Crystal  Space group  Theory  Result
LiScMgPt  F-43m  r2SCAN  conventional cell volume 273.1 Å³; number of atoms in the cell 16
HfZrTiTe₆  No. 8  rev-vdW-DF2  conventional cell volume (Z = 2) 515.9 Å³
FeCl₂ (iron(II) chloride)  No. 166  rev-vdW-DF2  conventional cell volume (hexagonal axes, Z = 3) 183.6 Å³; volume per atom 20.40 Å³
BaMg₂BiSb  No. 156  r2SCAN  conventional cell volume 166.8 Å³; number of formula units Z 1; volume per atom 33.35 Å³